Simulation summary

formula  symmetry  case  functional  remark  result  measured
monoclinic Rb₂GaNpBr₆  P2₁/c  -  r²SCAN+U  -  electric field gradient Vzz at Rb -1.42 ×10²¹ V/m²; electric field gradient asymmetry η at the rubidium nucleus 0.29; absolute value of eQV_zz/h at the rubidium nucleus 4.57 MHz; highest Rb NQR frequency 2.32 MHz; electric field gradient Vzz at Ga 0.61 ×10²¹ V/m²; electric field gradient asymmetry η at the gallium nucleus 0.85  -
Rb2(N3)I  P4/mbm  electrons  HSE06 with spin–orbit coupling  -  maximum PF/τ at 300 K 6.1 ×10¹⁰ W/(m K² s); maximum PF/τ at 600 K 14 ×10¹⁰ W/(m K² s); maximum PF/τ at 900 K 23 ×10¹⁰ W/(m K² s)  -
monoclinic Eu₂SiSe₄  P2₁/m  -  r²SCAN+rVV10  -  mean Bader effective charge QB of Eu 1.48 e; mean Bader effective charge QB of Si 2.25 e; mean Bader effective charge QB of Se -1.30 e  -
Cd2Zn5S6Se  R3m  neutral Se-on-Zn antisite (site 1 of 5), 42-atom cell, from the pure elements  DFT (r2SCAN)  -  E_f 3.82 eV  -
trigonal VTeS  P3m1  -  r²SCAN+rVV10  -  energy of exfoliation 23.4 meV/Å²; energy cost per atom of exfoliating a layer 81 meV per atom; density of states D(EF) of the free-standing layer 0.29 per eV per atom; band overlap energy of an isolated layer 0.68 eV; electrostatic potential step across the monolayer 0.84 eV  -
tetragonal CdZnS₂  P4̄m2  Li dopant on a Zn site, in the growth that favours it most  r²SCAN with HSE06 band edges  further charges may be stable  energy of formation for net charge +1 with the electron chemical potential at the VBM 1.27 eV; energy of formation for net charge 0 with the electron chemical potential at the VBM 1.17 eV; energy of formation for net charge -1 with the electron chemical potential at the VBM 1.40 eV  -
orthorhombic Ca₂HfO₄  Pbam  interstitial Ca, in the growth that favours it most  r²SCAN with HSE06 band edges  further charges may be stable  energy of formation for net charge +2 with the electron chemical potential at the VBM -4.43 eV; energy of formation for net charge 0 with the electron chemical potential at the VBM 5.33 eV  -
tetragonal Rb₂TeBr₄I₂  I4/m  -  DFT (PBEsol)  -  V/N 37.1 Å^3/atom  -
Zr₃Rh on top of a-ZrO₂  -  -  DFT (r2SCAN)  a learned potential made the glass  vacuum work function of the electrode cleaved from the insulator 3.424 eV; work per unit area to separate the interface without relaxation 3.764 J/m²  -
triclinic C₁₁H₁₂FIN₄O₃  P1  -  r²SCAN+rVV10  -  elastic stiffness C44 9.9 GPa; elastic stiffness C55 15.6 GPa; elastic stiffness C66 7.0 GPa; elastic stiffness C14 2.3 GPa; elastic stiffness C15 8.4 GPa; elastic stiffness C16 4.6 GPa  -
SrVHO2  P4/mmm  -  DFT (r2SCAN)  -  occupation n_3d per V atom 3.4; centre of gravity of the occupied V 3d states with respect to the top of the valence band -2.47 eV; occupation n_2p per O atom 5.1; centre of gravity of the occupied O 2p states with respect to the top of the valence band -4.29 eV; occupation n_1s per H atom 1.4; centre of gravity of the occupied H 1s states with respect to the top of the valence band -4.82 eV  -
Pmmn Cu₃Al (100) on a Fd3̄m TiW (111) [bcc (111)] substrate  -  -  r²SCAN+rVV10  -  shortest film–substrate distance 2.46 Å  -
hexagonal Au₂Ga  P6₃/mmc  -  SevenNet-l3i5 (machine-learned potential)  doubtful: it relaxed to a cell whose proportions differ from the given one's by over 8%  ΔEf -0.13 eV atom⁻¹  -
tetragonal Zr₂TiRu₃  P4/mmm  -  DFT (r2SCAN)  -  Bader volume averaged over Zr sites 12.8 Å^3; Bader volume averaged over Ti sites 9.7 Å^3; Bader volume averaged over Ru sites 21.0 Å^3  -
monoclinic Ba₃Al₁₀GeO₂₀  C2/m  -  r²SCAN shifted to the HSE06 gap  -  photon energy at which the direct absorption coefficient reaches 1 μm⁻¹ 6.72 eV; calculated blueshift of the absorption onset from the bandgap 0.45 eV; photon energy at which the direct absorption coefficient reaches 10 μm⁻¹ 7.55 eV; coefficient of direct absorption for 589 nm light 0.00 per μm; ideal solar conversion efficiency of a 0.5 micron thick PV cell without phonon-assisted absorption 0.0 %  -
monoclinic Li₃NdPm₂Te₆  C2/m  -  r²SCAN+rVV10  -  effective mass of holes along c* 0.23 mₑ; hole effective mass along the b axis 1.3 mₑ; a-axis hole effective mass 1.4 mₑ  -
orthorhombic AlGe₃MoN₅  Pca2₁  -  DFT (r2SCAN)  -  ΔEf -0.49 eV atom⁻¹  -
rhombohedral K₆CdTl₆Pb₆  R3̄  -  DFT (r2SCAN)  -  V/N 36.3 Å^3/atom  -
orthorhombic MgZnO₂  Cmmm  Cl dopant on an O site (site 3 of 4), 1 in 12  DFT (PBEsol)  -  calculated widest gap in the density of states around EF 1.549 eV; calculated HOMO-LUMO energy gap ΔEHL 0.000 eV  Mg0.5Zn0.5O (alloy): band gap = 4.5 eV (film, metastable solid solution)
triclinic C₁₀H₁₄N₂O₄S  P1̄  -  r²SCAN+rVV10  -  mh* at 5° from [101] 12 mₑ; mh* at 25° from [101̄] 31 mₑ; effective hole mass at 16 degrees from the direction perpendicular to the a–c plane 42 mₑ  -
orthorhombic EuAl₄S₇  Pmn2₁  -  DFT (r2SCAN)  -  mean Bader effective charge QB of Eu 1.58 e; mean Bader effective charge QB of Al 2.35 e; mean Bader effective charge QB of S -1.57 e  -
orthorhombic Zn₃CrN₄  Pmn2₁  -  DFT (r2SCAN)  -  hole–LO-phonon Fröhlich coupling αh 0.827; Eb (hole polaron) 58 meV; polaron-renormalised hole mass 1.2 mₑ; effective LO phonon energy ħω_LO 69 meV  -
monoclinic C₁₀H₁₃N₃O₇  P2₁  -  r²SCAN+rVV10  -  mean Bader effective charge QB of C 0.26 e; mean Bader effective charge QB of H 0.18 e; mean Bader effective charge QB of O -0.73 e; mean Bader effective charge QB of N 0.03 e  -
orthorhombic SrYZn₁₀  Pmmm  -  DFT (r2SCAN)  -  DOS at EF 0.31 per eV per atom  -